Calculated properties

Task: estimate the HSE06 result for CsLiO4S (F-43m).
Answer: calculated Eg^dir 7.07 eV

Task: estimate the GW (G₀W₀@PBE) result for zinc-blende BeTe (-1% uniaxial strain along [111]).
Answer: calculated E_gap 2.65 eV
When unstrained BeTe (zinc blende, F-43m) is measured, the band gap is 2.8 eV (300 K, indirect, optical reflection).

Task: estimate the r²SCAN result for Li2O5Sr5 (R3m).
Answer: density ρ 4.23 g/cm3, energy relative to the most stable decomposition products 102 meV/atom, cohesive energy Ec 4.57 eV per atom and density of states at the Fermi level 0.22 per eV per atom

Task: estimate the PBEsol result for CGePbSi (R3m) (remark: doubtful: it includes the strain energy of another functional's geometry).
Answer: ΔHf 0.61 eV per atom